Calculated properties

compound	symmetry	case	functional	remark	result	lab value
trigonal PbZn2S2	P3m1	wavelength: 555, thickness: 200	GGA-PBEsol	-	color coordinate a* 6; CIE 1976 colour parameter b* 4; CIELAB chroma C*ab 7; solar absorptivity of a planar surface 57 %; light transmittance τv of a layer of thickness 200 nm under daylight illumination 0.0 %; spectral width of the hyperbolic region 0.24 eV	-
orthorhombic Li4Sm3Sn4	Immm	-	r²SCAN	-	atomic volume 23 Å³ per atom	-
tetragonal LuNi2Ge2	I4/mmm	-	r²SCAN	-	formation energy from the elements -0.7 eV per atom	-
cubic diamond (carbon)	-	P = 12 GPa	GLLB-SC	-	theoretical E_gap 5.5 eV	C (diamond, Fd-3m) at ambient pressure: band gap 5.5 eV (300 K)
Rb4Br3Cl	Pm-3m	-	PET-OMAD-S (machine-learned potential)	-	formation energy from the elements -1.9 eV per atom	-
MgZn2O3	I-4m2	-	rigid-ion Morse (force field)	-	atomic volume 12 Å³ per atom	-
Ba2YGaTe5	Cmc21	-	r²SCAN+rVV10	-	formation energy from the elements -1.6 eV per atom	-
indium(III) antimonide-I	-	(110) slab, slab thickness = 9.4 Å	GGA-PBE	-	surface energy per unit area 0.3 J/m2	-
orthorhombic Ti2SnO5	Pmmn	-	r²SCAN	-	theoretical E_gap 1.6 eV	-
Ca3Zn2Ga2	Immm	-	r²SCAN	-	density 3.88 g/cc; energy relative to the most stable decomposition products 17 meV/atom; cohesive energy 2.55 eV per atom; density of states at the Fermi level 0.51 per eV per atom	-
ThOs2Si2	I4/mmm	(001) surface, another cut	r²SCAN	-	workfunction 2.4 eV	-
tetragonal cobalt dichloride	I-42d	-	r²SCAN+rVV10	-	max. AM spin splitting 0.06 eV; energy of the lowest non-altermagnetic order relative to the lowest altermagnetic order 6.8 meV per magnetic atom	-
hexagonal MgFe3Ge2	P6/mmm	-	GGA-PBE	-	density 6.40 g/cc; energy relative to the most stable decomposition products 101 meV/atom; cohesive energy 4.01 eV per atom; density of states at the Fermi level 0.65 per eV per atom	-
Cs2LiGaF6	Fm-3m	-	r²SCAN	-	density 4.87 g/cc; energy relative to the most stable decomposition products 53 meV/atom; cohesive energy 4.13 eV per atom	-
WC-type ruthenium monoboride	-	-	GGA-PBEsol	-	smallest principal value of the phonon-limited resistivity tensor at 300 K 4.76 micro-ohm cm; ratio of the resistivity along the least conductive direction to that along the most conductive 3.65; resistivity of a square wire of width 8 nm at 300 K 10.8 micro-ohm cm	-
LaBN2	I4/mcm	-	HSE	-	theoretical min. direct gap 2.62 eV; density 5.53 g/cc	-
trigonal HfMoO4(TeO3)	P3m1	spin polarisation off	r²SCAN	-	density 5.75 g/cc; cohesive energy 5.66 eV per atom	-
rhombohedral PbHgO2	R-3m	-	r²SCAN	-	atomic volume 21 Å³ per atom	-
monoclinic BaYFe4O7	P21	-	r²SCAN+U	-	density 5.16 g/cc; energy relative to the most stable decomposition products 34 meV/atom	-
orthorhombic PbFeF7	Cmcm	-	r²SCAN+U	-	atomic volume 14 Å³ per atom	-
β-eucryptite (LiAlSiO4)	P6422	-	r²SCAN+rVV10	-	density 2.33 g/cc; energy relative to the most stable decomposition products 37 meV/atom; cohesive energy 6.12 eV per atom	LiAlSiO4 (α-eucryptite): density 2.63 g/cm³ (natural mineral, specific gravity)
rhombohedral AgInSn	R3m	-	GGA-PBEsol	-	density of electronic states g(E) within roughly 0.2 eV on either side of the Fermi level 0.422 states/eV per atom; average electron speed at the Fermi level 10.58 10⁵ m/s; elastic stiffness c11 60.71 GPa; elastic stiffness c12 52.86 GPa; elastic stiffness c13 61.78 GPa; elastic stiffness c33 78.52 GPa	-
monoclinic yttrium sesquisulfide	C2/m	-	r²SCAN	-	density 3.51 g/cc; energy relative to the most stable decomposition products 22 meV/atom; cohesive energy 5.81 eV per atom	Y2S3 (P21/m): cohesive energy 5.91 eV per atom (heats of formation); Y2S3 (δ, P21/m): density 3.87 g/cm³
rhombohedral Ag3Te4Cl	R3m	-	r²SCAN+rVV10	-	density 5.65 g/cc; energy relative to the most stable decomposition products 77 meV/atom; cohesive energy 2.73 eV per atom	-
triclinic Cd8Zn3HgS2Se10	P1	-	Stillinger-Weber (force field)	-	B0 58 GPa	-
P-gold monobromide	-	-	r²SCAN+rVV10	-	density 8.45 g/cc; energy relative to the most stable decomposition products 8 meV/atom; cohesive energy 2.75 eV per atom	AuBr (phase not stated): cohesive energy 494 kJ/mol (heats of formation); AuBr (tetragonal): density 8.2 g/cm³ (298 K)
tetragonal LaRh2As2	P4/nmm	-	r²SCAN+rVV10	the magnetic order is undecided	magnetic moment 0.0 Bohr magnetons per atom	-
rhombohedral zinc silicon nitride	R3m	-	PBE+D3(BJ)	doubtful	relative permittivity εr (electronic contribution, averaged over directions) 6.064; long-wavelength index of refraction (isotropic average) 2.463	ZnSiN2 (Pna21): refractive index 2.179 (film, at 676.4 nm, in the basal plane, TE min guided mode, assumed to be n_x)
tetragonal B2AsSb	P-4m2	(001) plane strained biaxially by -2.25%	DFT-LDA	-	strain energy per atom 13.92 meV/atom; average in-plane stress (σxx + σyy)/2 (tensile > 0) -6.539 GPa	-
KMgCl3	Pm-3m	-	vdW-DF-cx	-	lowest optical phonon frequency at Γ (imaginary shown as negative) 65.99 cm⁻¹	-
HfPtSi	F-43m	+1.5% biaxial strain in the (111) plane	vdW-DF-cx	-	strain energy per atom 8.137 meV/atom; average in-plane stress (σxx + σyy)/2 (tensile > 0) 4.620 GPa	-
NaBi2FeS5	P2/m	-	r²SCAN	-	maximum local magnetic moment 3.33 μB; magnetisation μ0M 0.00 T; absolute value of the spin polarization at EF 0.0 %; energy advantage of parallel spin alignment over the best alternative arrangement -486 meV per magnetic atom	-